Computed values

According to DFT-HSE06, the Zn 2p3/2 core level of CdZn4Te4Se (space group Imm2) has a binding energy below the valence band edge of 1018.64 eV. According to DFT-r2SCAN, the 3d core orbital of molybdenum in MoO₃-II (reference: molybdenum, in space group 229) has a binding energy below the valence band edge of 230.09 eV, a binding energy shift ΔEB of 2.19 eV, an initial-state contribution to the core-level shift of 0.50 eV and a core-level shift due to final-state effects of 1.69 eV. According to DFT-HSE06, the S 2p3/2 core level of orthorhombic GeS (space group Pnma) has a binding energy below the valence band edge of 161.05 eV. At the DFT-HSE06 level, the 2p3/2 core orbital of titanium in triclinic hafnium titanium oxide (HfTi₃O₈) (space group P1̄, #2) shows a binding energy below the valence band edge of 455.48 eV. According to DFT-HSE06, the 3d5/2 core orbital of zirconium in trigonal rubidium zirconium fluoride (Rb₂ZrF₆) (space group P3̄m1, #164) has a binding energy below the valence band edge of 177.37 eV. At the DFT-r2SCAN level, the Sr 3d core level of SrBiO3 (space group P21/c) (reference: strontium, in space group 225) shows a binding energy below the valence band edge of 132.13 eV, a binding energy shift ΔEB of -2.07 eV, an initial-state contribution to the core-level shift of -3.52 eV and a core-level shift due to final-state effects of 1.46 eV. At the DFT-r2SCAN level, the As 3d core level of Ga8As7P (space group F-43m) (reference: arsenic, in space group 166) shows a binding energy below the valence band edge of 40.46 eV, a binding energy shift ΔEB of -1.24 eV, an initial-state contribution to the core-level shift of -1.55 eV and a core-level shift due to final-state effects of 0.31 eV. At the DFT-r2SCAN level, the 2p core orbital of titanium in anatase TiO₂ (space group I4₁/amd, #141) (reference: titanium, in space group 194) shows a binding energy below the valence band edge of 455.35 eV, a binding energy shift ΔEB of 1.55 eV, an initial-state contribution to the core-level shift of -0.19 eV and a core-level shift due to final-state effects of 1.74 eV. At the DFT-HSE06 level, the 1s core orbital of oxygen in c-HfO₂ shows a binding energy below the valence band edge of 526.94 eV. According to DFT-HSE06, the 3d5/2 core orbital of antimony in tetradymite-type Sb₂Te₂Se has a binding energy below the valence band edge of 526.19 eV. According to DFT-r2SCAN, the 2p core orbital of magnesium in trigonal calcium magnesium arsenide (CaMg₂As₂) (space group P3̄m1, #164) (reference: magnesium, in space group 194) has a binding energy below the valence band edge of 49.66 eV, a binding energy shift ΔEB of 0.16 eV, an initial-state contribution to the core-level shift of -0.73 eV and a core-level shift due to final-state effects of 0.88 eV. According to DFT-HSE06, the 3d5/2 core orbital of cadmium in cubic cadmium zinc selenide (CdZn₇Se₈) (space group F4̄3m, #216) has a binding energy below the valence band edge of 401.63 eV. According to DFT-HSE06, the O 1s core level of tetragonal SrSnO3 (space group I4/mcm) has a binding energy below the valence band edge of 526.41 eV. At the DFT-HSE06 level, the 3d5/2 core orbital of silver in monoclinic AgPS₃ (space group C2/m, #12) shows a binding energy below the valence band edge of 364.88 eV. According to DFT-r2SCAN, the 4f core orbital of tungsten in scheelite CaWO₄ (reference: tungsten, in space group 229) has a binding energy below the valence band edge of 32.61 eV, a binding energy shift ΔEB of 1.21 eV, an initial-state contribution to the core-level shift of -0.78 eV and a core-level shift due to final-state effects of 1.99 eV. According to DFT-r2SCAN, the 2p core orbital of phosphorus in cubic indium aluminum phosphide (InAl₃P₄) (space group P4̄3m, #215) (reference: CoP, in space group 62) has a binding energy below the valence band edge of 127.30 eV, a binding energy shift ΔEB of -2.20 eV, an initial-state contribution to the core-level shift of -2.86 eV and a core-level shift due to final-state effects of 0.67 eV. At the DFT-r2SCAN level, the Hg 4f core level of HgCdTe2 (space group P-4m2) (reference: mercury, in space group 166) shows a binding energy below the valence band edge of 99.77 eV, a binding energy shift ΔEB of -0.13 eV, an initial-state contribution to the core-level shift of -0.57 eV and a core-level shift due to final-state effects of 0.44 eV. According to DFT-HSE06, the 3d5/2 core orbital of cadmium in zinc blende CdTe (space group F4̄3m, #216) has a binding energy below the valence band edge of 402.15 eV. According to DFT-r2SCAN, the 3d core orbital of niobium in fergusonite LaNbO₄ (reference: niobium, in space group 229) has a binding energy below the valence band edge of 204.29 eV, a binding energy shift ΔEB of 1.99 eV, an initial-state contribution to the core-level shift of 0.02 eV and a core-level shift due to final-state effects of 1.97 eV. According to DFT-HSE06, the 4f7/2 core orbital of tungsten in monoclinic strontium tungsten oxide (Sr₃W₂O₉) (space group C2/c, #15) has a binding energy below the valence band edge of 32.45 eV. According to DFT-HSE06, the Sb 3d5/2 core level of SrMnSbF (space group P4/nmm) has a binding energy below the valence band edge of 524.39 eV. According to DFT-HSE06, the 2p3/2 core orbital of copper in chalcopyrite CuAlSe₂ (space group I4̄2d, #122) has a binding energy below the valence band edge of 929.50 eV. According to DFT-HSE06, the 2p3/2 core orbital of copper in ziesite (Cu₂V₂O₇) has a binding energy below the valence band edge of 928.94 eV. At the DFT-r2SCAN level, the 2p core orbital of titanium in defect spinel Zn₂Ti₃O₈ (reference: titanium, in space group 194) shows a binding energy below the valence band edge of 455.12 eV, a binding energy shift ΔEB of 1.32 eV, an initial-state contribution to the core-level shift of -0.53 eV and a core-level shift due to final-state effects of 1.85 eV.